Simulation summary

When ScInSe2 [R-3m] is calculated with r²SCAN, the density is 5.17 g/cm³ and the cohesive energy is 4.23 eV/atom.

We ran PBEsol on IrGaGe [P4mm] and found that its density is 11.53 g/cm³, its energy above competing phases is 175 meV/atom and its states at Fermi level is 0.386 per eV per atom.